[r2SCAN] CaAl2O4 (space group R3): calculated bandgap = 3.45 eV
[PBEsol] MgLa2InN (space group P4/mmm): lowest optical phonon frequency at Γ (imaginary shown as negative) = 58.62 1/cm
[OFR2] Ti2ZrNi (space group P4/mmm): density of states N(E) averaged over approximately EF ± 0.2 eV = 0.954 states/eV per atom, average Fermi velocity = 2.713 10⁵ m/s
[r2SCAN] Ru4Si3 (space group Pnma) (remark: without LO-TO splitting): highest phonon wavenumber at q = 0 (without LO–TO splitting) = 402 1/cm